{"formula": "cubic MgCo6GaC2", "sg": "Fm-3m", "case": "-3% [111] uniaxial strain", "xc": "PET-OMat-S (machine-learned potential)", "strain-induced change in total energy [meV atom⁻¹]": 7.014, "tension-positive uniaxial stress [GPa]": -7.099}
{"formula": "Mo3Ge0.75Ga0.25", "sg": "Pm-3n", "case": "random solid solution", "xc": "r2SCAN meta-GGA", "heat of formation [eV/atom]": -0.2}
{"formula": "tetragonal MnRhCuZn", "sg": "I-4m2", "xc": "r2SCAN meta-GGA", "Vzz(Cu) [×10²¹ V/m²]": 3.62, "EFG asymmetry parameter η at the Cu site": 0.00, "modulus of the copper nuclear quadrupole coupling e²Qq/h [MHz]": 19.2, "highest Cu NQR frequency [MHz]": 9.62, "Vzz(Zn) [×10²¹ V/m²]": -0.91, "EFG asymmetry parameter η at the Zn site": 0.00}
{"formula": "amorphous Si24Ge16S44Se16", "xc": "r2SCAN+rVV10", "remark": "a learned potential made the glass", "harmonic phonon specific heat at 500 K [J/(g K)]": 0.521, "harmonic phonon specific heat at 600 K [J/(g K)]": 0.530}
{"formula": "La2Pd2SbAs", "sg": "P-6m2", "xc": "r2SCAN meta-GGA", "interband imaginary permittivity ε″ at 3 eV": 12, "interband imaginary permittivity ε″ at 5 eV": 7.7}
{"formula": "monoclinic Rb2PaSb2S6", "sg": "C2/m", "xc": "r2SCAN+rVV10", "site-resolved magnetic moment (Pa) [μB]": 0.92}
{"formula": "rhombohedral CeCr3(BO3)4", "sg": "R32", "xc": "r2SCAN+U", "volume per atom [Å³ per atom]": 10}
{"formula": "monolayer ZrNI stacked on monolayer Bi2Te2Se", "xc": "r2SCAN+rVV10", "Eb [meV Å⁻²]": 13.95, "interfacial distance [angstrom]": 3.76}
{"formula": "tetragonal Y2MnO2Se2", "sg": "P-4m2", "xc": "r2SCAN meta-GGA", "mean Bader atomic volume of yttrium [Å3]": 13.6, "mean Bader atomic volume of manganese [Å3]": 14.7, "mean Bader atomic volume of oxygen [Å3]": 12.7, "mean Bader atomic volume of selenium [Å3]": 32.9}
{"formula": "trigonal CaPbHgCl6", "sg": "P-31c", "xc": "r2SCAN+rVV10", "Vzz(Cl) [×10²¹ V/m²]": 9.06, "EFG asymmetry parameter η at the Cl site": 0.82, "modulus of the chlorine nuclear quadrupole coupling e²Qq/h [MHz]": 17.9, "highest Cl NQR frequency [MHz]": 9.90}
{"formula": "tetragonal NbV2Ru3", "sg": "P4/mmm", "xc": "r2SCAN meta-GGA", "interband imaginary permittivity ε″ at 3 eV": 34, "interband imaginary permittivity ε″ at 5 eV": 13}
{"formula": "monoclinic AgAuS3", "sg": "P21/c", "xc": "r2SCAN shifted to the HSE06 gap", "computed absorption edge offset above Eg [eV]": 0.25, "direct absorption onset at α = 10 μm⁻¹ [eV]": 2.82, "direct-transition absorption coefficient α(589 nm) [per μm]": 1.5, "η_max of an ideal 0.5 μm thick solar cell (direct transitions only) [%]": 20.7}
{"formula": "trigonal Ta2W3V4", "sg": "P-3m1", "xc": "r2SCAN meta-GGA", "bulk resistivity at room temperature [μΩ cm]": 16}
{"formula": "cubic VMo", "sg": "Pm-3m", "case": "superlattice, 1/1 stacking", "xc": "DFT-LDA", "volume per atom [Å³ per atom]": 14}
{"formula": "monoclinic Nb2O2(Se2O5)(SeO3)2(100) slab", "sg": "Pc", "xc": "r2SCAN+rVV10", "specific surface energy [J m-2]": 0.6}
{"formula": "CuCoIrS4", "sg": "Imma", "xc": "r2SCAN meta-GGA", "density of electronic states at εF [per eV per atom]": 0.64}
{"formula": "triclinic KNa2P3O9", "sg": "P-1", "xc": "r2SCAN meta-GGA", "square root of the per-axis mean-square displacement (MSD) of K at 298 K [angstrom]": 0.152, "square root of the per-axis mean-square displacement (MSD) of Na at 298 K [angstrom]": 0.137, "square root of the per-axis mean-square displacement (MSD) of P at 298 K [angstrom]": 0.107, "square root of the per-axis mean-square displacement (MSD) of O at 298 K [angstrom]": 0.128}
{"formula": "tetragonal K2BeSnSe4", "sg": "I-4", "xc": "r2SCAN+rVV10", "K 3p PDOS per atom integrated over occupied states": 6.0, "mean energy of the filled potassium 3p states measured from the valence band edge [eV]": -13.35, "Sn 5s PDOS per atom integrated over occupied states": 1.3, "mean energy of the filled tin 5s states measured from the valence band edge [eV]": -7.68, "Sn 5p PDOS per atom integrated over occupied states": 2.1, "Se 4p PDOS per atom integrated over occupied states": 4.7}
{"formula": "tetragonal AgHg2InS4(110) slab", "sg": "I-42m", "case": "outermost layer AgInS2, subsurface Hg2S2, from the bulk band edges", "xc": "HSE06 hybrid DFT", "E_vac − E_CBM [eV]": 5.2}
{"formula": "rhombohedral CsCu2PtCl8", "sg": "R-3", "xc": "r2SCAN+rVV10", "site-resolved magnetic moment (Cu) [μB]": 0.35, "site-resolved magnetic moment (Pt) [μB]": -0.06}
{"formula": "tetragonal La2O2ICl", "sg": "P4mm", "xc": "r2SCAN meta-GGA", "modulus of the iodine nuclear quadrupole coupling e²Qq/h [MHz]": 71.8, "highest I NQR frequency [MHz]": 21.6, "Vzz(Cl) [×10²¹ V/m²]": -4.66, "EFG asymmetry parameter η at the Cl site": 0.00, "modulus of the chlorine nuclear quadrupole coupling e²Qq/h [MHz]": 9.20, "highest Cl NQR frequency [MHz]": 4.60}
{"formula": "monoclinic Mg2TiGeO6", "sg": "C2/m", "xc": "MACE-MPA-0 (machine-learned potential)", "frequency of the lowest Γ-point optical mode (negative values denote imaginary frequencies) [cm^-1]": -104.6}
{"formula": "cubic Ti3InN(110)/hexagonal MoS2(0001) Schottky contact", "xc": "r2SCAN+rVV10 with HSE06 band edges", "remark": "this method failed a lab check: a barrier's change between two metals on one substrate", "ΦBn [eV]": 0.71, "ΦBp [eV]": 0.74}
{"formula": "hexagonal Y3Pt2AuIn3", "sg": "P-62m", "xc": "r2SCAN meta-GGA", "absorption cross section per unit volume of a small sphere in water from 400 to 700 nm [μm²/μm³]": 15, "absorption cross section per unit volume of a small sphere in water from 700 to 1350 nm [μm²/μm³]": 5.1}
{"formula": "monoclinic SnMoO4", "sg": "P21/c", "xc": "r2SCAN meta-GGA", "G [GPa]": 114, "tensile modulus [GPa]": 294}
{"formula": "triclinic FeCr2V3(PO4)6", "sg": "P1", "xc": "r2SCAN+U", "Vzz(Fe) [×10²¹ V/m²]": 2.30, "EFG asymmetry parameter η at the Fe site": 0.21}
{"formula": "triclinic BaZn2B2O6", "sg": "P-1", "case": "Ga incorporated on the Zn sublattice, 1 out of 6", "xc": "r2SCAN meta-GGA", "a [angstrom]": 4.939, "unit-cell edge length b [angstrom]": 5.132, "cell length c [angstrom]": 7.026, "average bond length at the dopant site (4 nearest neighbors) [angstrom]": 1.861, "relative change in volume per atom [%]": 1.421}
{"formula": "orthorhombic La6PN4", "sg": "Cmcm", "xc": "r2SCAN meta-GGA", "second-order elastic constant C44 [GPa]": 41.8, "second-order elastic constant C55 [GPa]": 50.8, "second-order elastic constant C66 [GPa]": 53.2}
{"formula": "orthorhombic stannous selenide", "sg": "Pnma", "case": "H in an interstitial position, at the allowed chemical potentials that minimize its formation energy", "xc": "r2SCAN+rVV10 with HSE06 band edges", "formation energy E_f of the defect with charge +1 for a Fermi level at the top of the valence band [eV]": 1.05, "formation energy E_f of the defect with charge -1 for a Fermi level at the top of the valence band [eV]": 2.52}
{"formula": "tetragonal BiU3O4", "sg": "P4/mmm", "xc": "r2SCAN+U", "modulus of the oxygen nuclear quadrupole coupling e²Qq/h [MHz]": 0.569, "highest O NQR frequency [MHz]": 0.165}
{"formula": "cubic PbS(100) covered by orthorhombic Sr2Si(001)", "xc": "r2SCAN+rVV10 with HSE06 band edges", "VBM of Sr2Si relative to PbS [eV]": 0.748, "CBM of Sr2Si relative to PbS [eV]": 1.10}
{"formula": "cubic Ca6HfO8", "sg": "Fm-3m", "case": "free holes", "xc": "HSE06 with spin–orbit coupling", "Seebeck coefficient at 600 K and a carrier concentration of 1e+18 cm⁻³ [uV/K]": 820, "Seebeck coefficient at 600 K and a carrier concentration of 1e+19 cm⁻³ [uV/K]": 622, "Seebeck coefficient at 600 K and a carrier concentration of 1e+20 cm⁻³ [uV/K]": 424, "Seebeck coefficient at 600 K and a carrier concentration of 1e+21 cm⁻³ [uV/K]": 230}